| Formula | Symmetry | Functional | Main peak of electron energy loss by TDDFT [eV] |
|---|---|---|---|
| CsAlSi₁₆ | Fd3̄m, No. 227 | time-dependent r2SCAN | 15.7 |